GaSi2 in R-3m by DFT-r2SCAN -> conventional cell volume (hexagonal axes) 562.1 Å³, number of formula units Z 9, volume per atom 20.82 Å³
VMo2WS8 in Pmm2 by rev-vdW-DF2 -> unit cell volume 211.5 Å³, number of atoms in the cell 12
Al4CuPtRh2 in C222 by r2SCAN+SOC -> unit cell volume 218.2 Å³, number of formula units Z 2, volume per atom 13.63 Å³
Ru3TaC in Pm-3m by DFT-r2SCAN -> unit-cell volume 65.40 Å³, number of formula units Z 1
Pb3Al in Pm-3m by DFT-PBEsol -> cell volume V 110.3 Å³, number of atoms in the cell 4
GaCuNb4 in I422 by SevenNet-0 (machine-learned potential) -> unit cell volume (12 atoms) 199.9 Å³
Hg2PbO4 in C2/m by DFT-r2SCAN -> volume of the unit cell (Z = 2) 219.4 Å³, volume per atom 15.67 Å³
B2NP in R3m by DFT-r2SCAN -> volume of the unit cell (hexagonal axes) 105.6 Å³, number of atoms in the cell 12